Calculations on TmAcW2N6 (C2/c) with r2SCAN yield a fixed-lattice dE_CBM/dT at 300 K of -0.31 meV/K, a zero-point shift ΔE_CBM excluding lattice expansion of -182 meV and an electron–phonon renormalisation of the conduction band minimum at 300 K with fixed lattice parameters of -241 meV.

Calculations on Ca2MgAg (Amm2) with r2SCAN yield an intraband plasma frequency of 4.88 eV, an RMS Fermi velocity of 6.28 ×10⁵ m/s, a product of resistivity and mean free path of 13.9 ×10⁻¹⁶ Ω m², a minimum unscreened plasma frequency of 4.41 eV, a Drude plasma energy (maximum over directions) of 5.60 eV and an electrical resistivity times electron mean free path (ρ·λ) for transport along the best axis of 11.0 ×10⁻¹⁶ Ω m².

Calculations on the (110) surface of TiSi2O6 (C2/c) (ending in O over TiO, from the bulk band edges) with r2SCAN yield a surface ionization energy of 7.92 eV.

Calculations on Mg4Pt2PdIn (C2/m) with r2SCAN yield a theoretical energy band gap of 0.00 eV.

With r2SCAN, we obtain for Sc2Mg3Ni2 (Cmmm) a ħω_p (intraband, unscreened) of 4.51 eV, a minimum principal-axis bare plasma energy ħω_p,min of 3.87 eV, an energy of the lowest plasmon mode of 12.10 eV, a −Re(ε)/Im(ε) at a wavelength of 633 nm of 0.36, a solar absorptance at zero transmittance of 33 % and a T_lum (film thickness 10 nm) of 22 %.

Calculations on BeZn3S4 (P3m1) with PBEsol yield a harmonic mean of the directional hole effective masses of 0.489 m_e, a Hill shear modulus of 37.82 GPa, an isotropic Young's modulus in the Voigt–Reuss–Hill (VRH) scheme of 98.31 GPa, a second-order elastic constant C11 of 130.7 GPa and a second-order elastic constant C12 of 58.53 GPa.

Calculations on Yb5Sn3 (I4/mcm) with r2SCAN yield a Sn 5p electron count per atom (filled states) of 3.0 and an occupied Sn 5p band centre relative to EF of -1.96 eV.

Calculations on Fe(IO3)3 (P63) with r2SCAN yield an EFG Vzz (Fe) of 0.44 ×10²¹ V/m², an electric field gradient asymmetry η at the iron nucleus of 0.00, an EFG Vzz (I) of -55.0 ×10²¹ V/m², an electric field gradient asymmetry η at the iodine nucleus of 0.23, a magnitude of the I quadrupole coupling constant of 915 MHz and a highest zero-field quadrupole resonance frequency of the I nuclei of 272 MHz.

Calculations on Mg2Si(110) on rhombohedral LaAlO3(10-14) with r2SCAN+rVV10 yield an interface separation energy of 1.51 J m-2, a shortest film–substrate distance of 1.95 angstrom and an interface dipole of 0.834 eV.

With PET-OMat-S (machine-learned potential), we obtain for NaGeSb (P63mc) (+2% (0001) biaxial strain, out-of-plane dimension fixed) a lowest Γ-point phonon frequency excluding acoustic modes (imaginary reported as negative) of 27.52 1/cm.

Calculations on a neutral P monovacancy (VP) (site 6 of 6) in TaWMoP3 (Pmm2) (48 atoms per supercell, pure elements as reference) with SevenNet-l3i5 (machine-learned potential) yield a defect formation energy of 2.22 eV.

Calculations on Y3Cu6Ga5 (Immm) with r2SCAN yield an orbital-resolved DOS at EF for Y 4d (eV⁻¹ per Y atom) of 0.87, an orbital-resolved DOS at EF for Cu 3d (eV⁻¹ per Cu atom) of 0.13, an orbital-resolved DOS at EF for Ga 4s (eV⁻¹ per Ga atom) of 0.050 and an orbital-resolved DOS at EF for Ga 4p (eV⁻¹ per Ga atom) of 0.47.

With r2SCAN+SOC, we obtain for Rb2PoTe3O12 (R-3m) a SOC-induced valence-band spin splitting of 0.00 meV, a linear spin-splitting coefficient for holes of 0.00 eV Å, a spin-splitting energy ΔE (CB) of 0.00 meV and a conduction band spin splitting parameter αc of 0.00 eV Å.

Calculations on Fe2SnBr8 (C2/m) with r2SCAN+U+rVV10 yield an average on-site plus induced spin moment μs per Fe of 5 μ_B.

With HSE06+SOC, we obtain for holes in BaSnF6 (R-3) (remark: The holes are so heavy that they may hop rather than move in bands, which the calculation assumes) a Seebeck coefficient at 300 K and a carrier concentration of 1e+18 cm⁻³ of 898 uV/K, a Seebeck coefficient at 300 K and a carrier concentration of 1e+19 cm⁻³ of 700 uV/K, a Seebeck coefficient at 300 K and a carrier concentration of 1e+20 cm⁻³ of 502 uV/K and a Seebeck coefficient at 300 K and a carrier concentration of 1e+21 cm⁻³ of 303 uV/K.

Calculations on KMgAs (P4/nmm) with r2SCAN yield a ΔHf of -0.85 eV/atom.

With r2SCAN, we obtain for SnGe2N2 (Cmc21) a shear modulus of 55 GPa and an elastic modulus of 131 GPa.

With r2SCAN, we obtain for CaScGe2 (Amm2) a nearest-neighbour Ge–Ge distance of 2.58 angstrom, a shortest Ca–Ge bond length of 2.88 angstrom and a shortest Sc–Ge bond length of 2.91 angstrom.

With r2SCAN with HSE06 band edges, we obtain for a Co dopant on a Cd site (CoCd) in Na14Cd2O9 (P-3) (optimal growth conditions for forming the defect) a defect formation enthalpy with the Fermi energy at midgap of -0.34 eV.

With r2SCAN+rVV10, we obtain for CdTe(110) on CdAs2O6(10-12), coincidence cell 2 an interface separation energy of 0.503 J m-2, a shortest film–substrate distance of 2.25 angstrom and an interface dipole of -0.372 eV.

Calculations on Fe3Ni (P4/mmm) with r2SCAN yield an absorption cross section per particle volume (C_abs/V) for a small sphere immersed in water, 400 to 700 nm of 14 μm²/μm³ and an absorption cross section per particle volume (C_abs/V) for a small sphere immersed in water, 700 to 1350 nm of 5.4 μm²/μm³.

Calculations on an O monovacancy (VO) in InAlO3 (P63/mmc) (defect at 4f (1/3, 2/3, 0.09), optimal synthesis conditions for its formation) with r2SCAN with HSE06 band edges (remark: further charges may be stable) yield a formation energy E_f of the defect with charge +2 for a Fermi level at the top of the valence band of -3.33 eV, a formation energy E_f of the defect with charge +1 for a Fermi level at the top of the valence band of -0.90 eV and a formation energy E_f of the defect with charge 0 for a Fermi level at the top of the valence band of 1.87 eV.

Calculations on CaZn3O4 (Amm2) with PBEsol yield an electron effective mass of 0.23 m_e.

Calculations on ZrTa2B6 (P6/mmm) with r2SCAN yield an orbital-resolved DOS at EF for Zr 4d (eV⁻¹ per Zr atom) of 0.34, an orbital-resolved DOS at EF for Ta 5d (eV⁻¹ per Ta atom) of 0.58 and an orbital-resolved DOS at EF for B 2p (eV⁻¹ per B atom) of 0.090.